When bismuth selenide (No. 166) is calculated with DFT-LDA, the volume of the unit cell (hexagonal axes, Z = 3) is 407.9 Å³ and the volume per atom is 27.19 Å³.
We ran r²SCAN on CsNa2LaI6 (No. 146) and found that its unit cell volume (hexagonal axes, Z = 3) is 1372 Å³.
When BaSr2CaSe4 (P2/m) is calculated with GGA-PBEsol, the volume of the unit cell is 240.5 Å³, the number of atoms in the cell is 8 and the volume per atom is 30.07 Å³.
When TaRh3 (No. 194) is calculated with GGA-PBEsol, the volume of the unit cell is 341.4 Å³ and the number of atoms in the cell is 24.
When Ba3Sn2RuO9 (No. 164) is calculated with GGA-PBEsol, the unit cell volume (Z = 1) is 204.5 Å³ and the volume per atom is 13.64 Å³.
We ran GGA-PBEsol on Fe4MnCoPt4Ni2 (No. 99) and found that its volume of the unit cell is 152.0 Å³, its number of formula units Z is 1 and its volume per atom is 12.66 Å³.
We ran GGA-PBEsol on NaAu2Sb (No. 225) and found that its unit cell volume (16 atoms) is 316.1 Å³.
When cadmium oxide (No. 225) is calculated with HSE06+D3(BJ), the conventional cell volume (8 atoms) is 101.2 Å³.
We ran DFT-LDA on hexagonal graphite (carbon) and found that its conventional cell volume (4 atoms) is 33.39 Å³.
When K3CeAs2S8 (P21/c) is calculated with MACE-MPA-0 (machine-learned potential), the cell volume V (Z = 4) is 1658 Å³.
When V8N (No. 136) is calculated with GAM, the volume of the unit cell (18 atoms) is 227.5 Å³ and the volume per atom is 12.64 Å³.
We ran GGA-PBE on Fe3Co2Ni (No. 164) and found that its volume of the unit cell (Z = 1) is 69.24 Å³ and its volume per atom is 11.54 Å³.